First-principles data

We ran r2SCAN+rVV10 on monoclinic zirconium tin oxide (ZrSnO₄) (space group P2/c) and found that its conventional cell volume (12 atoms) is 145.3 Å³.
When monoclinic HfTi₂Ni₂Pd₂As₄ (space group Pm) is calculated with r2SCAN meta-GGA, the conventional cell volume is 175.2 Å³ and the number of formula units Z is 1.